When L12 TiIr<sub>3</sub> in Pm-3m is calculated with r2SCAN, the Fermi-level DOS projected onto Ti 3d orbitals (per eV per Ti atom) is 0.36 and the Fermi-level DOS projected onto Ir 5d orbitals (per eV per Ir atom) is 0.66. When Cs2Pa3IrO12 in C2/m is calculated with r2SCAN, the separation of the two highest valence bands in the VBM spin channel is 0.00 eV.